formula & space group & case & method & result \\
\hline
Sc2RuAg & Fm-3m & - & DFT-r2SCAN & bare Drude plasma energy 5.28 eV; energy of the lowest-lying plasmon 10.22 eV; −Re(ε)/Im(ε) at a wavelength of 633 nm 0.15; α$_{s}$ (opaque sample) 41 %; visible transmittance T$_{vis}$ at a film thickness of 10 nm 32 %; average imaginary part of the interband relative permittivity (800–2500 nm) 29 \\
PdSmP(10$\bar{1}$2) slab & P6$_{3}$/mmc & terminated by PdP over 2 Sm & DFT-r2SCAN & isotropic part of the surface stress tensor (positive for tension) 0.7 N/m \\
Ni$_{7}$Ba$_{2}$F$_{18}$ & P$\bar{1}$ & - & r2SCAN+U & hole effective mass m$_{h}$* at 11° to the [110] axis 9.3 m_0; hole effective mass m$_{h}$* at 18° to the [1$\bar{1}$0] axis 24 m_0; m$_{h}$* (15° from c) 49 m_0 \\
La$_{6}$P$_{2}$NSe$_{3}$ & C2/m & - & r2SCAN+rVV10 & minimum La–N interatomic distance 2.73 angstrom; minimum La–P interatomic distance 2.93 angstrom; minimum La–Se interatomic distance 3.04 angstrom \\
CuPdPt2O7 & Cmmm & - & r2SCAN+U & maximum on-site magnetic moment 0.63 μ_B; saturation magnetization 0.00 T; energy of the lowest non-ferromagnetic order relative to the ferromagnetic state -16 meV per magnetic atom \\
LaMgNO & Pmc2$_{1}$ & - & BEEF-vdW & formation energy per atom -1.96 eV/atom \\
NiFeAs & Pm & - & DFT-r2SCAN & pressure dependence ∂ν$_{i}$/∂P of the highest-frequency vibration 3.8 cm-1/GPa; Grüneisen parameter of the highest-frequency mode 1.82; min. Grüneisen γ (modes ≥ 50 cm-1) 0.8; K 139 GPa \\
Sn3GeTe4 & P2/c & - & DFT-r2SCAN & lattice parameter along the a axis 7.708 angstrom; length of lattice vector b 8.987 angstrom; c lattice constant 7.683 angstrom; density 6.221 g/cm³; average nearest-neighbor distance ⟨d$_{NN}$⟩ 2.994 angstrom; conventional unit-cell parameter β 109.6 degrees \\